First-principles data

* chalcopyrite CuBSe2 (space group No. 122): r²SCAN mean CLTE (1000 K) 11.1 ×10⁻⁶ K⁻¹
* orthorhombic MgGeN2 (space group No. 33): r²SCAN mean CLTE (100 K) 0.7 ×10⁻⁶ K⁻¹, mean CLTE (200 K) 2.9 ×10⁻⁶ K⁻¹, mean CLTE (300 K) 4.5 ×10⁻⁶ K⁻¹, mean CLTE (400 K) 5.5 ×10⁻⁶ K⁻¹, mean CLTE (500 K) 6.1 ×10⁻⁶ K⁻¹, mean CLTE (700 K) 6.6 ×10⁻⁶ K⁻¹
* mullite-type YMn2O5: r2SCAN+U mean CLTE (1300 K) 9.1 ×10⁻⁶ K⁻¹
* NbNiGe (space group No. 62): r²SCAN mean CLTE (100 K) 5.1 ×10⁻⁶ K⁻¹, mean CLTE (200 K) 7.9 ×10⁻⁶ K⁻¹, mean CLTE (300 K) 8.7 ×10⁻⁶ K⁻¹, mean CLTE (400 K) 9.0 ×10⁻⁶ K⁻¹, mean CLTE (500 K) 9.2 ×10⁻⁶ K⁻¹, mean CLTE (700 K) 9.4 ×10⁻⁶ K⁻¹
* MgMoN2 (space group No. 194): r²SCAN mean CLTE (100 K) 1.3 ×10⁻⁶ K⁻¹, mean CLTE (200 K) 3.9 ×10⁻⁶ K⁻¹, mean CLTE (300 K) 5.6 ×10⁻⁶ K⁻¹, mean CLTE (400 K) 6.5 ×10⁻⁶ K⁻¹, mean CLTE (500 K) 7.0 ×10⁻⁶ K⁻¹, mean CLTE (700 K) 7.5 ×10⁻⁶ K⁻¹
* ZrMnP (space group Pnma): r²SCAN mean CLTE (1000 K) 12.9 ×10⁻⁶ K⁻¹, mean CLTE (1300 K) 13.3 ×10⁻⁶ K⁻¹
* ZrSi2 (space group No. 63): r²SCAN mean CLTE (100 K) 3.8 ×10⁻⁶ K⁻¹, mean CLTE (200 K) 7.3 ×10⁻⁶ K⁻¹, mean CLTE (300 K) 8.5 ×10⁻⁶ K⁻¹, mean CLTE (400 K) 9.1 ×10⁻⁶ K⁻¹, mean CLTE (500 K) 9.3 ×10⁻⁶ K⁻¹, mean CLTE (700 K) 9.6 ×10⁻⁶ K⁻¹; vs measured: linear thermal expansion coefficient 8.3 10⁻⁶/K
* LaMgPd (space group No. 189): r²SCAN mean CLTE (1000 K) 15.8 ×10⁻⁶ K⁻¹
* Zr5NiSb3 (space group No. 193): r²SCAN mean CLTE (1000 K) 10.6 ×10⁻⁶ K⁻¹
* Ta5N6 (space group No. 193): r²SCAN mean CLTE (1000 K) 7.2 ×10⁻⁶ K⁻¹, mean CLTE (1300 K) 7.4 ×10⁻⁶ K⁻¹
* theta-TaN (space group No. 187): r²SCAN mean CLTE (100 K) 1.5 ×10⁻⁶ K⁻¹, mean CLTE (200 K) 3.2 ×10⁻⁶ K⁻¹, mean CLTE (300 K) 4.2 ×10⁻⁶ K⁻¹, mean CLTE (400 K) 4.8 ×10⁻⁶ K⁻¹, mean CLTE (500 K) 5.1 ×10⁻⁶ K⁻¹, mean CLTE (700 K) 5.4 ×10⁻⁶ K⁻¹; vs measured: TaN (phase not stated): linear thermal expansion coefficient 3.6 10⁻⁶/K (300 to 973 K)
* CoNi3Si8 (space group Pm-3m): r²SCAN mean CLTE (100 K) 3.1 ×10⁻⁶ K⁻¹, mean CLTE (200 K) 7.4 ×10⁻⁶ K⁻¹, mean CLTE (300 K) 9.1 ×10⁻⁶ K⁻¹, mean CLTE (400 K) 9.8 ×10⁻⁶ K⁻¹, mean CLTE (500 K) 10.2 ×10⁻⁶ K⁻¹, mean CLTE (700 K) 10.6 ×10⁻⁶ K⁻¹
* HfCuSiAs (space group No. 129): r²SCAN mean CLTE (100 K) 7.0 ×10⁻⁶ K⁻¹, mean CLTE (200 K) 10.0 ×10⁻⁶ K⁻¹, mean CLTE (300 K) 10.8 ×10⁻⁶ K⁻¹, mean CLTE (400 K) 11.2 ×10⁻⁶ K⁻¹, mean CLTE (500 K) 11.3 ×10⁻⁶ K⁻¹, mean CLTE (700 K) 11.5 ×10⁻⁶ K⁻¹
* Al4TiO8 (space group No. 12): r²SCAN mean CLTE (200 K) 2.9 ×10⁻⁶ K⁻¹, mean CLTE (300 K) 4.5 ×10⁻⁶ K⁻¹, mean CLTE (400 K) 5.5 ×10⁻⁶ K⁻¹, mean CLTE (500 K) 6.0 ×10⁻⁶ K⁻¹, mean CLTE (700 K) 6.6 ×10⁻⁶ K⁻¹, mean CLTE (1000 K) 7.0 ×10⁻⁶ K⁻¹